First-principles data

Calculations on In (Fmmm) with r2SCAN meta-GGA yield a cohesive energy of 2.40 eV/atom, a states at Fermi level of 0.45 per eV per atom, an unenhanced Sommerfeld coefficient of 1.05 mJ/(mol K²) and a density of 7.14 g/cm³. In the lab, In (I4/mmm) shows a cohesive energy of 58 kcal/mol (298 K). In the lab, In (face-centred tetragonal, I4/mmm) shows a density of 7.3 g/cm³ (293.2 K). In the lab, In (tetragonal, I4/mmm) shows a Sommerfeld coefficient of 1.6 mJ/(mol K²).
With r2SCAN meta-GGA, we obtain for Rh2In9 (P21/c) a cohesive energy of 3.24 eV/atom, a states at Fermi level of 0.30 per eV per atom, an unenhanced Sommerfeld coefficient of 7.8 mJ/(mol K²) and a density of 8.53 g/cm³.
With r²SCAN+rVV10, we obtain for Hg₂InBr (Cmcm) a cohesive energy of 1.75 eV/atom, a states at Fermi level of 0.11 per eV per atom, an unenhanced Sommerfeld coefficient of 1.00 mJ/(mol K²), a density of 8.75 g/cm³ and a formation energy with spin-orbit coupling of -0.328 eV/atom.
With r2SCAN meta-GGA, we obtain for Ti5Mn4Au (P4/mmm) a cohesive energy of 4.17 eV/atom, a states at Fermi level of 0.69 per eV per atom, an unenhanced Sommerfeld coefficient of 16.4 mJ/(mol K²), a density of 7.65 g/cm³ and a formation energy with spin-orbit coupling of -0.203 eV/atom.
With r2SCAN meta-GGA, we obtain for V₂Zn (Fmmm) a cohesive energy of 3.67 eV/atom, a states at Fermi level of 0.70 per eV per atom, an unenhanced Sommerfeld coefficient of 4.95 mJ/(mol K²) and a density of 6.92 g/cm³.
With r2SCAN meta-GGA, we obtain for Cr₅Rh₆Zn (Immm) a cohesive energy of 4.48 eV/atom, a states at Fermi level of 0.92 per eV per atom, an unenhanced Sommerfeld coefficient of 26.0 mJ/(mol K²) and a density of 9.62 g/cm³.
Calculations on BaCeSn2S6 (Pmc21) with r2SCAN meta-GGA yield a cohesive energy of 4.42 eV/atom, a states at Fermi level of 0.12 per eV per atom, an unenhanced Sommerfeld coefficient of 2.9 mJ/(mol K²) and a density of 4.78 g/cm³. Experimentally, it has a density of 4.899 g/cm³ (orthorhombic, calculated from X-ray cell).
With r2SCAN meta-GGA, we obtain for YbFeB₄ (Pbam) a cohesive energy of 5.78 eV/atom, a states at Fermi level of 0.33 per eV per atom, an unenhanced Sommerfeld coefficient of 4.68 mJ/(mol K²), a density of 8.21 g/cm³ and a formation energy with spin-orbit coupling of -0.559 eV/atom.
With r2SCAN meta-GGA, we obtain for MgIn₃Ga₂ (C2/m) a cohesive energy of 2.44 eV/atom, a states at Fermi level of 0.37 per eV per atom, an unenhanced Sommerfeld coefficient of 5.16 mJ/(mol K²) and a density of 6.14 g/cm³.
Calculations on V₃MnAl₂ (P4mm) with r2SCAN meta-GGA yield a cohesive energy of 4.36 eV/atom, a states at Fermi level of 0.37 per eV per atom, an unenhanced Sommerfeld coefficient of 5.28 mJ/(mol K²) and a density of 5.08 g/cm³.
Calculations on CrMnP (P-62m) with r2SCAN meta-GGA yield a cohesive energy of 3.84 eV/atom, a states at Fermi level of 0.35 per eV per atom, an unenhanced Sommerfeld coefficient of 2.46 mJ/(mol K²) and a density of 5.60 g/cm³.
Calculations on TiNbMn₄ (R3m) with r2SCAN meta-GGA yield a cohesive energy of 4.05 eV/atom, a states at Fermi level of 0.85 per eV per atom, an unenhanced Sommerfeld coefficient of 11.94 mJ/(mol K²) and a density of 7.09 g/cm³.